Calculated properties

crystal & space group & functional & result \\
\hline
ordered NiGe0.5Si0.5 & Pmc21 & SevenNet-l3i5 (machine-learned potential) & volume of the conventional unit cell (8 atoms) 102.5 Å³ \\
Y4PtCd & F-43m & r²SCAN & volume of the conventional unit cell 2580 Å³; number of atoms in the cell 96 \\